With r2SCAN, we obtain for AgCu<sub>2</sub>GeS<sub>4</sub> (I-42m, #121) a calculated band gap of 0.00 eV.

With HSE06, we obtain for Cs<sub>3</sub>HBr<sub>2</sub> (P-3m1, #164) a calculated band gap of 4.08 eV.